DFT results

* ThTi2O6 (space group C2/m): r²SCAN with independent particles and HSE06's gap Abbe coefficient 27.2
* NaZn3GaO5 (space group P1), gap: HSE06, wavelength: 589, thickness: 500: an independent-particle absorption spectrum (r²SCAN, shifted to HSE06's gap) Abbe coefficient 16.8